DFT results

Boltzmann equation in r²SCAN+U predicts that ferropseudobrookite (FeTi2O5) has a share of the lattice thermal conductivity that is tunnelling between modes at 300 K by the Boltzmann equation in r2SCAN+U of 8.48 % and a mean width of the phonons, as a share of their frequency, at 300 K by the Boltzmann equation in r2SCAN+U of 3.13 %. revM11 predicts that Sc2S3 (R-3m) has a calculated smallest direct gap of 8.675 eV and a median energy of the optical transitions of 11.70 eV. As measured, Sc2S3 (Fddd) has a band gap of 2.8 eV. r²SCAN+SOC gives conduction electrons in protoenstatite (MgSiO3) a highest power factor over relaxation time (300 K) of 2.8 ×10¹⁰ W/(m K² s), a highest power factor over relaxation time (600 K) of 7.7 ×10¹⁰ W/(m K² s) and a highest power factor over relaxation time (900 K) of 14 ×10¹⁰ W/(m K² s). PBEsol gives Ga2S2Te (Cc) (-1.5% [100] uniaxial strain) (remark: without LO-TO splitting) a highest zone-center phonon of 378 cm-1. r2SCAN gives Ba5Co5O14 (P-3m1) a calculated least direct gap of 0.35 eV. r2SCAN predicts that ZrRhZn4 (F-43m) has a plasma frequency of 1.75 eV, a rms Fermi velocity of 1.25 ×10⁵ m/s, a resistivity times mean free path of 21.6 ×10⁻¹⁶ Ω m² and a spin polarisation of current of 100 %. HSE06 predicts that Au on La's site in amorphous La2O3 (mean over sites) (remark: this method missed its lab check; a learned potential made the glass) has a vertical level above valence band (charge +1 to 0) of 2.08 eV, a vertical level below conduction band (charge +1 to 0) of 2.68 eV, a vertical level above valence band (charge 0 to -1) of 4.21 eV, a vertical level below conduction band (charge 0 to -1) of 0.53 eV, a vertical level above valence band (charge -1 to 0) of 0.32 eV and a vertical level below conduction band (charge -1 to 0) of 4.45 eV. r2SCAN gives Co2HfSi (Cmcm) a bulk modulus of 175 GPa.